First-principles data

With HSEsol, we obtain for CdSe$_4$SiZn (#82) a calculated band gap of 2.7 eV.
With HSE06+D3, we obtain for chlorothiazide (C$_7$H$_6$ClN$_3$O$_4$S$_2$) (#1) ((001) in-plane biaxial strain of +1%) a calculated band gap of 4.6 eV.